Simulation summary

compound; symmetry; lab value; theory; result
Ba2CaF6; P-3m1; -; r²SCAN, of the electrons alone, at long wavelengths; "optical index n 1.504; birefringence δ 0.005"
cubic LiScNiSn; F-43m; -; r²SCAN+rVV10; m_e* 1.00 m_e
tetragonal spinel ferrous chromite; -; FeCr2O4 (Fd-3m): density = 4.97 g/cm³ (293 K); r²SCAN+U; "density 5.02 g cm⁻³; decomposition energy (negative if stable) -49 meV per atom"
LuP3O9; C2221; -; r2SCAN; calculated bandgap energy 6.33 eV